Formula	Symmetry	System	Method	Remark	Result
Co4Sr3BaO12	P1	-	r²SCAN+U shifted to the HSE06 gap	-	refractive index at 589 nm (at 27° from c) 2.36; refractive index at 589 nm (at 25° from b) 2.38; refractive index at 589 nm (at 9° from a) 2.74
NbSrBa2O6	P2_1/c	-	HSE06	-	calculated least direct gap 0.43 eV
CsMn(CO3)2	P-1	-	r²SCAN+U	-	quadrupole coupling size (Mn) 27.1 MHz; highest NQR line (Mn) 8.06 MHz; field gradient Vzz (C) 2.86 ×10²¹ V/m²; field gradient's asymmetry (C) 0.34
ZnRu2Y2	Immm	-	r²SCAN	-	bulk modulus 109 GPa
SnInCl3	R-3	-	r²SCAN+rVV10	-	electron density of states mass 3.3 m_e; effective density of conduction states at 300 K 1.5e+20 per cm³; distance to the next conduction band 0.13 eV; hole mass 8.4 m_e; hole density of states mass 15 m_e; effective density of valence states at 300 K 1.4e+21 per cm³
Fe5Co	Amm2	-	PBEsol	doubtful	density of states within about 0.2 eV of the Fermi level 1.161 states/eV per atom; spin polarisation near the Fermi level 3.19 %; largest spin moment on one atom 0.837 μB
Ba3Te2Se	Immm	CB electrons	r²SCAN + SOC	-	Seebeck coefficient at 300 K (doping 1e+18 per cm³) -493 μV/K; Seebeck coefficient at 300 K (doping 1e+19 per cm³) -298 μV/K; Seebeck coefficient at 300 K (doping 1e+20 per cm³) -124 μV/K; Seebeck coefficient at 300 K (doping 1e+21 per cm³) -31 μV/K
ZnAgCd	P-6m2	-	r²SCAN	without LO-TO splitting	top optical phonon 165 cm-1
CuSn2As3	Cc	-	r²SCAN+rVV10	-	shear modulus 33 GPa; Young's modulus 84 GPa
WK2Cl4F2	C2/m	-	r²SCAN+U+rVV10	-	energy above hull 0.0 meV/atom; density 3.68 g/cm³
CuCaP	P6_3/mmc	missing P atom (v_{P}), at the allowed chemical potentials that minimize its formation energy	r²SCAN with HSE06 band edges	further charges may be stable	formation energy with Fermi level in mid gap 2.04 eV
Al5Mg	P-6m2	-	r²SCAN	-	field gradient Vzz (Mg) 0.26 ×10²¹ V/m²; field gradient's asymmetry (Mg) 0.00; quadrupole coupling size (Mg) 1.25 MHz; highest NQR line (Mg) 0.375 MHz
Pd2FeZr	I4/mmm	-	EAM (force field)	-	shear modulus (Hill average) 36.54 GPa; Young's modulus (Hill average) 102.7 GPa; elastic constant C11 198.4 GPa; elastic constant C12 182.2 GPa; elastic constant C13 161.2 GPa; elastic constant C33 223.2 GPa
Pb3Cd2S3Se2	R-3m	constrained to the Mg2Pb3S3Se2 lattice	PBEsol	-	calculated smallest direct gap 0.654 eV
ordered Al0.75In0.25Se	Pm-3m	-	HSE06	-	calculated band gap 0.00 eV
RbAuThSe3	Cmcm	-	r²SCAN+rVV10	-	energy above hull 0.0 meV/atom; cohesive energy 4.65 eV/atom; density 7.17 g/cm³; formation energy with spin-orbit coupling -1.465 eV/atom
SbPoBr	P3m1	-	r²SCAN+rVV10 shifted to the HSE06 gap	-	calculated onset above band gap 0.47 eV; onset of direct absorption at 10 per μm 1.75 eV; direct absorption at 589 nm 21 per μm; efficiency of an ideal solar cell 0.5 μm thick by direct absorption 16.2 %
CsEuC2O6	C2/c	-	HSE06	-	calculated band gap 2.58 eV
Ir2BaGeP	I4mm	-	r²SCAN	-	resistivity times mean free path along worst axis 33.0 ×10⁻¹⁶ Ω m²
Ta3NbAsBi3	Cm	-	HSE06	-	density of states within about 0.2 eV of the Fermi level 0.250 states/eV per atom
RhFeCa3O6	R-3c	-	r²SCAN+U	-	isochoric specific heat at 298 K 0.588 J/(g K)
wurtzite-derived magnesium germanium nitride	-	native N interstitial (N_{i})	r²SCAN with HSE06 band edges	-	unpaired electrons (charge +3) 0.00; unpaired electrons (charge +2) 1; unpaired electrons (charge +1) 0.00; unpaired electrons (charge 0) 1; unpaired electrons (charge -1) 0.00
HfNaCsBr6	P-31c	-	r²SCAN+rVV10	-	mean Bader basin volume (Cs) 39.7 Å³; mean Bader basin volume (Na) 9.3 Å³; mean Bader basin volume (Hf) 12.5 Å³; mean Bader basin volume (Br) 41.5 Å³
BeSiSb2	I-42d	-	r²SCAN+rVV10	-	gap slope with pressure -29.7 meV/GPa; calculated gap slope with log volume 1.91 eV; calculated least direct gap slope with log volume 1.87 eV; hydrostatic bulk modulus 64.3 GPa